Task: estimate the r²SCAN result for CaY₂ (space group P3̄m1).
Answer: R(450 nm) 51 %, R(550 nm) 55 %, R(633 nm) 55 % and R(650 nm) 56 %